According to r²SCAN, CmMnPO (space group P4/nmm, #129) has an average Bader volume of Cm of 18.1 Å^3, a mean Mn Bader volume of 12.4 Å^3, a mean P Bader volume of 24.9 Å^3 and a mean O Bader volume of 12.1 Å^3.